crystal; space group; case; theory; remark; defect formation energy [eV]
Ba2PdZn3Ga4; P-4m2; neutral Ba vacancy, 30-atom cell, from the pure elements; DFT (PBEsol); -; 3.25
InScFr₂Cl₆; Fm3̄m; neutral scandium self-interstitial (Scᵢ), 30-atom cell, from the pure elements; DFT (r2SCAN); -; 2.78
Pb₇Se₅Te₂; C2/m; neutral tellurium vacancy (V_Te), 42-atom cell, from the pure elements; hybrid DFT (HSE06); doubtful: it includes the strain energy of another functional's geometry; 2.21
As2Se2S; C2/m; neutral As vacancy, site 4i at 0.11 0 0.42, As-rich; r²SCAN+rVV10; ends as Se on As's site beside a vacancy of Se; 1.43
Al₁₀CuAgMo₄; Pmmm; neutral aluminum antisite on the molybdenum site (Al_Mo) (site 1 of 3), 32-atom cell, from the pure elements; DFT (r2SCAN); -; 2.09
AlInAs₂; P4̄m2; neutral aluminum vacancy (V_Al), Al-rich; DFT (r2SCAN); -; 4.22
Cu2TiTe3; C2/m; neutral Cu vacancy, site 4i at 0.29 0 0.57, Cu-rich; DFT (r2SCAN); -; 0.24
Pt₉NbZr₂; P4/mmm; neutral niobium antisite on the platinum site (Nb_Pt) (site 4 of 4), 24-atom cell, from the pure elements; PET-MAD-S 1.6 (machine-learned potential); -; 0.48
Zn₇Ni₅Zr; C2; neutral zinc vacancy (V_Zn) (next to 5 Ni, 8 Zn and 1 Zr), 26-atom cell, from the pure elements; DFT (PBEsol); -; 1.64
Mg2Sn3ZnO6; Pm; neutral Mg vacancy (site 1 of 2), 24-atom cell, from the pure elements; r²SCAN+D3(BJ); -; 6.25
CoMoP2; P63/mmc; neutral Mo-on-P antisite, 32-atom cell, from the pure elements; DFT (r2SCAN); -; 3.41
Ga2Al4As3Sb3; P3m1; neutral As vacancy (next to 4 Al), 48-atom cell, from the pure elements; DFT (PBEsol); -; 3.27